Simulation summary

When Fr3H5Zn [I4/mcm, no. 140] is calculated with DFT-r2SCAN, the energy of formation is -0.3 eV/atom. We ran DFT-r2SCAN on VRu2B [P21/c] (no spin) and found that its energy of formation is -0.3 eV/atom. We ran PET-OMat-S (machine-learned potential) on B3Co2 [P63/mmc, no. 194] and found that its energy of formation is -0.1 eV/atom. When LiPaICl4 [C2/m] is calculated with r²SCAN+rVV10, the energy of formation is -2.0 eV/atom.